{"compound": "NbCoAl5", "space_group": "P4/mmm", "method": "PBEsol+DMFT", "γ [mJ/(mol K²)]": 9.989}
{"compound": "Zr2CrMnCo2", "space_group": "Cmcm", "method": "PBEsol+DMFT", "γ [mJ/(mol K²)]": 42.972}
{"compound": "Hf2TiSe4Te2", "space_group": "Cm", "method": "PBEsol+DMFT", "γ [mJ/(mol K²)]": 4.428}
{"compound": "Cu8Co", "space_group": "I4/mmm", "system": "on the lattice of Cu8Al", "method": "PBEsol+DMFT", "γ [mJ/(mol K²)]": 55.665}
{"compound": "ZrVGe", "space_group": "I4/mmm", "method": "PBEsol+DMFT", "γ [mJ/(mol K²)]": 5.064}
{"compound": "Mn2Al2Si", "space_group": "P-3m1", "method": "PBEsol+DMFT", "γ [mJ/(mol K²)]": 66.60}
{"compound": "B2 Mo0.5W0.5 (MoW)", "system": "1 + 1 superlattice", "method": "PBEsol+DMFT", "remark": "doubtful: the result may have an error that comes from the set-up or the analysis", "γ [mJ/(mol K²)]": 2.958}
{"compound": "AgNi2Si", "space_group": "I4/mcm", "method": "PBEsol+DMFT", "γ [mJ/(mol K²)]": 5.016}